First-principles data

| Compound | Space group | Method | Result |
|---|---|---|---|
| tetragonal LiMn2F6 | P42nm | r2SCAN | volume of the conventional unit cell (18 atoms) 209.7 Å³ |
| LiRu4Co3O12 | Im-3 | PBE+U | volume of the conventional unit cell (Z = 2) 415.6 Å³ |
| triclinic CsRbKAs7 | P1 | r2SCAN | volume of the conventional unit cell (Z = 1) 374.1 Å³ |
| tetragonal CsLiMgH4 | I4/mmm | r2SCAN | volume of the conventional unit cell (Z = 4) 393.4 Å³ |
| orthorhombic HfSn2GeO8 | Cmmm | PET-OMAD-S (machine-learned potential) | volume of the conventional unit cell (Z = 2) 276.5 Å³ |
| rhombohedral ZnVN2 | R-3m | PBEsol | volume of the conventional unit cell (hexagonal axes) 109.3 Å³; number of formula units Z 3 |
| monoclinic Ag2Ga2Se3Te | C2 | SOGGA | volume of the conventional unit cell 404.2 Å³; number of formula units Z 2; volume per atom 25.26 Å³ |
| ScCoH4 | Cmcm | r2SCAN | volume of the conventional unit cell (Z = 4) 171.8 Å³; volume per atom 7.160 Å³ |
| TlGaPAs | Pmm2 | PBEsol | volume of the conventional unit cell 99.11 Å³; number of formula units Z 1 |
| trigonal YScPd2Ga2 | P-3m1 | r2SCAN | volume of the conventional unit cell 111.9 Å³; number of atoms in the cell 6 |
| monoclinic Ag4InGaB2S8 | C2 | MACE-MPA-0 (machine-learned potential) | volume of the conventional unit cell (32 atoms) 639.0 Å³ |
| tetragonal LaMnSb2 | P4/nmm | r2SCAN | volume of the conventional unit cell (8 atoms) 213.8 Å³ |
| orthorhombic CsRb3Ni2O4 | Amm2 | PET-OMat-S (machine-learned potential) | volume of the conventional unit cell 490.0 Å³; number of atoms in the cell 20 |
| Mo2OF8 | C2/m | rVV10 | volume of the conventional unit cell 336.8 Å³; number of formula units Z 2 |
| scheelite HfGeO4 | - | PET-OMat-S+D3(BJ) (machine-learned potential) | volume of the conventional unit cell 249.2 Å³; number of formula units Z 4; volume per atom 10.38 Å³ |
| trigonal InGa2P3 | P3m1 | MACE-MPA-0 (machine-learned potential) | volume of the conventional unit cell 137.0 Å³; number of formula units Z 1; volume per atom 22.84 Å³ |
| Co2Ge3Se4S4 | I-4 | r2SCAN | volume of the conventional unit cell 606.1 Å³; number of atoms in the cell 26 |
| Ca4CuAg3 | Pmm2 | r2SCAN | volume of the conventional unit cell 208.4 Å³; number of atoms in the cell 8 |
| rhombohedral Ra2NiTe3O12 | R-3m | r2SCAN+U | volume of the conventional unit cell (hexagonal axes) 784.6 Å³; number of formula units Z 3 |
| rhombohedral RbPbF3 | R3c | LDA | volume of the conventional unit cell (hexagonal axes, Z = 6) 569.7 Å³ |
| rhombohedral PbSiCSn | R3m | LDA | volume of the conventional unit cell (hexagonal axes, Z = 6) 481.7 Å³ |
| cubic K2CrF6 | - | r2SCAN+U | volume of the conventional unit cell (36 atoms) 541.1 Å³ |
| tetragonal B2NP | I-42d | SevenNet-l3i5 (machine-learned potential) | volume of the conventional unit cell (16 atoms) 136.6 Å³ |
| PbZn3Te4 | P-43m | r2SCAN | volume of the conventional unit cell 264.2 Å³; number of atoms in the cell 8 |
| zinc-blende BP | F-43m | RPBE | volume of the conventional unit cell 95.76 Å³; number of atoms in the cell 8 |
| AuBe5-type ZrNi5 | F-43m | rVV10 | volume of the conventional unit cell 306.5 Å³; number of atoms in the cell 24 |
| cubic CsK2Sb | - | PBEsol | volume of the conventional unit cell 625.8 Å³; number of atoms in the cell 16; volume per atom 39.11 Å³ |
| monoclinic C8H6FNO | P21 | r2SCAN+rVV10 | volume of the conventional unit cell (34 atoms) 326.4 Å³; volume per atom 9.600 Å³ |
| monoclinic RuIrW2O10 | Cm | PBE | volume of the conventional unit cell (28 atoms) 372.5 Å³ |
| orthorhombic NaB15 | Imma | r2SCAN+D3 | volume of the conventional unit cell (Z = 4) 499.2 Å³ |
| monoclinic Sr2AgNpO6 | C2/m | r2SCAN | volume of the conventional unit cell 301.6 Å³; number of formula units Z 2 |
| thiospinel MgCr2S4 | - | r2SCAN | volume of the conventional unit cell (Z = 8) 1055 Å³ |